Compound & Symmetry & Theory & Result \\
\hline
VSi & P213 & HSE06 & unit-cell volume 103.0 Å³; number of formula units Z 4 \\
As2Se5 & Fdd2 & PBE+D3(BJ) & unit-cell volume 1549 Å³; number of formula units Z 8; volume per atom 27.66 Å³ \\
Ta$_{2}$AlGaB$_{2}$ & Pm & r²SCAN & unit-cell volume 74.65 Å³; number of formula units Z 1 \\
TaPd2 & I4/mmm & PBEsol & unit-cell volume 93.15 Å³; number of formula units Z 2 \\